DFT results

compound	symmetry	system	method	result
MgK2Cl4	I4/mmm	gap: G0W0	the Bethe-Salpeter equation (on r2SCAN's bands)	binding energy of the lowest singlet exciton by the Bethe-Salpeter equation 1.118 eV; height of the first bright exciton above the lowest singlet 0.000 meV; separation of the lowest singlet from the first that isn't dark 0.000 meV; total oscillator strength of the first bright exciton 5.82 per nm³; best-polarised oscillator strength of the first bright exciton 8.7 per nm³; height of the lowest singlet exciton above the lowest triplet 181.9 meV
GaNH2	P-3m1	-	the Bethe-Salpeter equation (on r2SCAN's bands)	binding energy of the lowest singlet exciton by the Bethe-Salpeter equation 0.379 eV; height of the first bright exciton above the lowest singlet 0.000 meV; total oscillator strength of the first bright exciton 1.98 per nm³
VLi2NaO4	Pmn21	gap: G0W0	the Bethe-Salpeter equation (on r2SCAN's bands)	binding energy of the lowest singlet exciton by the Bethe-Salpeter equation 2.965 eV; height of the first bright exciton above the lowest singlet 381 meV; separation of the lowest singlet from the first that isn't dark 381 meV; total oscillator strength of the first bright exciton 0.21 per nm³; best-polarised oscillator strength of the first bright exciton 0.6 per nm³; height of the lowest singlet exciton above the lowest triplet 315.2 meV
CsAlI4	P21/c	-	the Bethe-Salpeter equation (on r2SCAN's bands)	binding energy of the lowest singlet exciton by the Bethe-Salpeter equation 1.380 eV; height of the first bright exciton above the lowest singlet 400 meV; separation of the lowest singlet from the first that isn't dark 48 meV; height of the lowest singlet exciton above the lowest triplet 261.2 meV
SiNF	Pca21	-	the Bethe-Salpeter equation (on r2SCAN's bands)	binding energy of the lowest singlet exciton by the Bethe-Salpeter equation 0.994 eV; height of the lowest singlet exciton above the lowest triplet 231.5 meV
KBr2	C2/m	-	the Bethe-Salpeter equation (on r2SCAN's bands)	binding energy of the lowest singlet exciton by the Bethe-Salpeter equation 2.312 eV; height of the first bright exciton above the lowest singlet 1484 meV; height of the lowest singlet exciton above the lowest triplet 596.8 meV
rubidium pentafluoroantimonate (Rb2SbF5)	Cmcm	gap: G0W0	the Bethe-Salpeter equation (on r2SCAN's bands)	binding energy of the lowest singlet exciton by the Bethe-Salpeter equation 1.903 eV; height of the first bright exciton above the lowest singlet 0.000 meV; separation of the lowest singlet from the first that isn't dark 0.000 meV; total oscillator strength of the first bright exciton 2.54 per nm³; best-polarised oscillator strength of the first bright exciton 7.6 per nm³; height of the lowest singlet exciton above the lowest triplet 1181.2 meV
Hg2SiSBr3	P-1	-	the Bethe-Salpeter equation (on r2SCAN's bands)	binding energy of the lowest singlet exciton by the Bethe-Salpeter equation 0.330 eV; height of the first bright exciton above the lowest singlet 0.000 meV; separation of the lowest singlet from the first that isn't dark 0.000 meV; height of the lowest singlet exciton above the lowest triplet 647.4 meV
Na2O	Fm-3m	-	the Bethe-Salpeter equation (on r2SCAN's bands)	binding energy of the lowest singlet exciton by the Bethe-Salpeter equation 0.657 eV; height of the first bright exciton above the lowest singlet 0.000 meV; total oscillator strength of the first bright exciton 3.95 per nm³; best-polarised oscillator strength of the first bright exciton 4.0 per nm³; height of the lowest singlet exciton above the lowest triplet 99.8 meV
Si4O7S	R3m	-	the Bethe-Salpeter equation (on r2SCAN's bands)	binding energy of the lowest singlet exciton by the Bethe-Salpeter equation 2.331 eV; separation of the lowest singlet from the first that isn't dark 0.000 meV; height of the lowest singlet exciton above the lowest triplet 398.2 meV